Calculated properties

| compound | system | functional | remark | (3+/2+) triple donor level above the valence band [eV] | (3+/2+) triple donor level below the conduction band [eV] |
|---|---|---|---|---|---|
| lithiowodginite (LiTa3O8) | Ce_Li | HSE06 | further charges may be stable | 2.36 | 2.62 |